At the r2SCAN level, LaRhZnGe2 in I-4m2, #119 shows a quadrupole coupling size (Ge) of 34.4 MHz and a highest NQR line (Ge) of 5.57 MHz.
At the r2SCAN level, rutile-type zirconia in P4_2/mnm, #136 shows a quadrupole coupling size (O) of 0.739 MHz and a highest NQR line (O) of 0.212 MHz.